Compound & Symmetry & Method & Remark & Result \\
\hline
gamma′-Ni$_3$Al & - & PBE+D3 & - & cell volume V (4 atoms) 43.76 Å³; volume per atom 10.94 Å³ \\
MnFeNi2 & Pmmm & DFT (PBEsol) & not the ground state & cell volume V (4 atoms) 42.49 Å³ \\